Simulation summary

With r²SCAN+rVV10 with HSE06 band edges, we obtain for ScAuSn(100)/OsAs2(101) a barrier height for holes going from ScAuSn to OsAs2 of 0.559 eV and a barrier height for electrons going from OsAs2 to ScAuSn of -0.540 eV.

Calculations on InSe(0001) (P-6m2)/tetragonal BaTiO3(100), fit 2 with r²SCAN+rVV10 with HSE06 band edges yield a barrier height for holes going from InSe to BaTiO3 of 1.70 eV and a barrier height for electrons going from BaTiO3 to InSe of -0.486 eV.

With r²SCAN+rVV10 with HSE06 band edges, we obtain for CaF2(110)/BaO2(001) a barrier height for holes going from CaF2 to BaO2 of -3.76 eV and a barrier height for electrons going from BaO2 to CaF2 of 1.87 eV.

Calculations on F-43m CdS(110) on F-43m CuI(110) with r²SCAN+rVV10 (remark: not checked against measurements) yield a barrier height for holes going from CdS to CuI of -1.63 eV and a barrier height for electrons going from CuI to CdS of -1.65 eV.

Calculations on CdZnTe2(001) [zincblende (100)]/HgCdTe2(001) [zincblende (100)], fit 2 with DFT-HSE06 (remark: not checked against measurements) yield a barrier height for holes going from CdZnTe2 to HgCdTe2 of -0.11 eV and a barrier height for electrons going from HgCdTe2 to CdZnTe2 of 0.97 eV.

With r²SCAN+rVV10 with HSE06 band edges, we obtain for P-3m1 La2O2Se(0001) on R-3m RbSmO2(0001) (remark: 4f levels left out) a barrier height for holes going from La2O2Se to RbSmO2 of -1.96 eV and a barrier height for electrons going from RbSmO2 to La2O2Se of -3.58 eV.

Calculations on PtGeSe(100)/AuBr(001), fit 2 with r²SCAN+rVV10 with HSE06 band edges yield a barrier height for holes going from PtGeSe to AuBr of 0.305 eV and a barrier height for electrons going from AuBr to PtGeSe of -1.30 eV.

Calculations on I-42d MgGeP2(001) on P-4m2 InGaAs2(001) [zincblende (100)] with DFT-HSE06 (remark: not checked against measurements) yield a barrier height for holes going from MgGeP2 to InGaAs2 of -0.73 eV and a barrier height for electrons going from InGaAs2 to MgGeP2 of 0.76 eV.

Calculations on ZnSnP2(110)/CdSnP2(110) with r²SCAN+rVV10 with dielectric-dependent hybrid r²SCAN band edges (remark: not checked against measurements) yield a barrier height for holes going from ZnSnP2 to CdSnP2 of 0.03 eV and a barrier height for electrons going from CdSnP2 to ZnSnP2 of 0.52 eV.

With r²SCAN+rVV10 with HSE06 band edges, we obtain for SnF4(001)/monoclinic Al2O3(100) a barrier height for holes going from SnF4 to Al2O3 of -4.67 eV and a barrier height for electrons going from Al2O3 to SnF4 of -5.77 eV.

Calculations on cubic ZnS(110)/SbI3(01-12), fit 3 with r²SCAN+rVV10 with HSE06 band edges yield a barrier height for holes going from ZnS to SbI3 of -0.321 eV and a barrier height for electrons going from SbI3 to ZnS of 0.894 eV.

Calculations on C2/c Y2SiO5(11-1) on P63/m LaBr3(10-10) with r²SCAN+rVV10 with HSE06 band edges yield a barrier height for holes going from Y2SiO5 to LaBr3 of -0.57 eV and a barrier height for electrons going from LaBr3 to Y2SiO5 of 1.59 eV.

Calculations on rhombohedral BaTiO3(11-20)/Dy2O2Te(103) with r²SCAN+rVV10 with HSE06 band edges (remark: 4f levels left out) yield a barrier height for holes going from BaTiO3 to Dy2O2Te of -2.85 eV and a barrier height for electrons going from Dy2O2Te to BaTiO3 of -0.85 eV.

With r²SCAN+rVV10 with HSE06 band edges, we obtain for R-3m RbHoSe2(0001) on I-42d CuInSe2(110) (remark: 4f levels left out) a barrier height for holes going from RbHoSe2 to CuInSe2 of 1.06 eV and a barrier height for electrons going from CuInSe2 to RbHoSe2 of 2.89 eV.

Calculations on KF(100)/GdTaO4(001) with r²SCAN+rVV10 with HSE06 band edges (remark: 4f levels left out) yield a barrier height for holes going from KF to GdTaO4 of -1.68 eV and a barrier height for electrons going from GdTaO4 to KF of 1.11 eV.

With r²SCAN+rVV10 with HSE06 band edges, we obtain for RbCl(100)/SnO2(110) a barrier height for holes going from RbCl to SnO2 of 1.24 eV and a barrier height for electrons going from SnO2 to RbCl of 4.68 eV.